DFT results

| Compound | Space group | Method | Bader partial charge averaged over F sites [e] |
|---|---|---|---|
| C₃₀H₁₈F₁₂N₆P₂RhS₆ | C2/m | r2SCAN+rVV10 | -0.83 |